First-principles data

Crystal; Symmetry; System; Method; Remark; Result
cubic perovskite SrSnO₃; -; electrons in the conduction band; r2SCAN with spin–orbit coupling; -; "maximum PF/τ at 300 K 2.0 ×10¹⁰ W/(m K² s); maximum PF/τ at 600 K 5.5 ×10¹⁰ W/(m K² s); maximum PF/τ at 900 K 10 ×10¹⁰ W/(m K² s)"
Y₆RuTe₂; P-62m; -; r2SCAN+rVV10; -; mean imaginary part of the interband dielectric function from 800 to 2500 nm 36
cubic AuZn(100)/cubic CdS(110); -; -; r2SCAN+rVV10; this method failed a lab check: work of separation; ideal work of separation 1.02 J/m2
ordered AlP₀.₆As₀.₄; R3m; (0001) in-plane biaxial strain of -1.2%; r2SCAN; without LO-TO splitting; highest-frequency Γ mode without LO–TO splitting 477 1/cm
Ag₂PtF₆; R-3; p-type conduction; r2SCAN with spin–orbit coupling; The holes are so heavy that they may hop rather than move in bands, which the calculation assumes; "Seebeck coefficient at 900 K and a carrier concentration of 1e+18 cm⁻³ 938 μV/K; Seebeck coefficient at 900 K and a carrier concentration of 1e+19 cm⁻³ 740 μV/K; Seebeck coefficient at 900 K and a carrier concentration of 1e+20 cm⁻³ 541 μV/K; Seebeck coefficient at 900 K and a carrier concentration of 1e+21 cm⁻³ 343 μV/K"
Sc4AsSe4; I4/m; (101) surface, ending in Se over Sc; r2SCAN; -; E_vac − E_F 3.84 eV
MgVF₆; P-1; -; HSE06; -; "electronic contribution to the dielectric constant 2.25; refractive index (RI) 1.50; birefringence Δn 0.012; below-gap reflectance 0.040; electronic polarizability α_e 7.03 Å³ per formula unit"
(001)-oriented Cu₂NiTcO₄ surface; P-1; on: cation; r2SCAN+U; with the H2O split; "ΔE_ads(H₂O) at a metal/metalloid cation site -1.08 eV; CO adsorption energy minus H₂O adsorption energy on a metal/metalloid cation 0.21 eV"
BaPd₂Pt; R-3m; -; r2SCAN; -; "elastic constant C11 131 GPa; elastic constant C12 93.4 GPa; elastic constant C13 75.7 GPa; elastic constant C33 176 GPa; elastic constant C44 38.2 GPa; elastic constant C14 11.7 GPa"
CaCuF₅; C2/c; -; r2SCAN; -; mean atomic volume 13.8 Å3/atom
Mg₂NiCuGe₂; Ibam; -; r2SCAN; -; Fermi-level density of states 0.44 per eV per atom
Ge₃N₄; P31c; C substitutional on N, Wyckoff position 2a (0, 0, 0.3); r2SCAN with HSE06 band edges; -; "0–0 transition energy for hole capture starting from charge state -1 2.27 eV; relaxation energy for hole capture in charge state -1 0.72 eV; avg. phonon energy (h⁺ capture at q = -1) 59 meV; lower bound on the electron–phonon coupling strength (Huang–Rhys S) for hole capture at defect charge -1 12.1; classical barrier for nonradiative hole capture in charge state -1 0.84 eV; emission peak energy for radiative hole capture in charge state -1 1.55 eV"
KCd6ScTe8; P-3m1; -; DD-r2SCANH with spin-orbit coupling; -; offset of the lowest direct gap above the band gap computed with DD-r²SCANH 0.15 eV
CsTlMoBr₆; P-31c; -; r2SCAN+U+rVV10; -; J_s 0.065 T
C4H8ClN5; P-1; -; r2SCAN+rVV10; -; "hull distance 69 meV per atom; crystal binding energy relative to isolated atoms 4.45 eV/atom; theoretical density 1.59 g cm⁻³"
InGa3N4; P3m1; at 600 K; r2SCAN; -; "κ_lat 37 W/m·K; lattice thermal conductivity κ_pure of isotopically pure material 39 W/m·K; lattice thermal conductivity at a grain size of 100 nm 19 W/m·K; thermal diffusivity due to phonons 12 mm²/s; ρc_v 3.05 MJ/(m³ K); heat-capacity-weighted anharmonic phonon linewidth as a percentage of frequency 0.73"